ZrNb4 [C2/m, #12]
functional: r²SCAN
Fermi-level DOS projected onto Zr 4d orbitals (per eV per Zr atom): 1.25
Fermi-level DOS projected onto Nb 4d orbitals (per eV per Nb atom): 1.29

BaCO3 [R3m, #160]
functional: r2SCAN+rVV10
G: 23 GPa
elastic modulus (E): 60 GPa

La4SiO8 [Pnma, #62], at 300 K
functional: r²SCAN
frequency ω at which the normalized cumulative κ_L reaches 50%: 60 1/cm
frequency ω at which the normalized cumulative κ_L reaches 90%: 256 1/cm

CoB2 [P6_3/mmc, #194]
functional: HSEsol
lowest zone-centre optic mode frequency (negative when imaginary): 267.7 1/cm

Ca5Ag2Ge [I4/mcm, #140]
functional: r²SCAN
bulk modulus K: 36 GPa

CsO3Cl [P2_1/m, #11]
functional: PBE0-1/3
computed minimum direct energy gap: 9.024 eV

Na2LiBiCl6 [R3, #146]
functional: r2SCAN+rVV10
energy above the hull (EAH): 14 meV per atom
cohesive energy of the solid: 3.19 eV/atom
theoretical density: 3.21 g/cm^3
DFT+SOC formation energy: -1.718 eV/atom

CoRuIr2 [I4/mmm]
functional: r²SCAN
Fermi-level DOS including spin-orbit effects: 1.10 per eV per atom
cohesive energy per atom with spin-orbit coupling (SOC): 5.84 eV/atom

TaPdPt4 [C2/m, #12]
functional: r²SCAN
Fermi-level density of states: 0.56 per eV per atom

Mn6O7F5 [Cm, #8]
functional: r2SCAN+U
bulk modulus K: 122 GPa

Sc3NiAl5 [P-62m, #189]
functional: r²SCAN
shortest Ni–Al distance: 2.56 Å
nearest-neighbour spacing d(Al–Al): 2.64 Å
shortest Sc–Ni distance: 2.72 Å

Hg2IrF8 [C2/m, #12]
functional: r²SCAN
ΔH_f: -1.64 eV/atom